crystal  space group  functional  result
CdMg3O4  Cm  DFT (PBE)  volume of the unit cell 213.4 Å³; number of formula units Z 2
rhombohedral Sb2Se3  R-3m  PBE+D3(BJ)  volume of the unit cell (hexagonal axes, 15 atoms) 393.3 Å³; volume per atom 26.22 Å³
rhombohedral MnTe  R-3m  PBEsol+U  volume of the unit cell (hexagonal axes, Z = 3) 150.7 Å³; volume per atom 25.12 Å³
monoclinic Sb2Se2Te  Cm  r2SCAN+D3(BJ)  volume of the unit cell 288.7 Å³; number of atoms in the cell 10
monoclinic TaLaSrBaO6  Cm  HSE06 hybrid DFT  volume of the unit cell (20 atoms) 312.0 Å³
tetragonal In2CuSbSe2  I-4m2  DFT (PBEsol)  volume of the unit cell (Z = 2) 328.5 Å³
fcc Cu  -  GFN1-xTB (tight binding)  volume of the unit cell 55.91 Å³; number of atoms in the cell 4
orthorhombic Ti2PbCaO6  Pmn2_1  r2SCAN+rVV10  volume of the unit cell (Z = 2) 233.2 Å³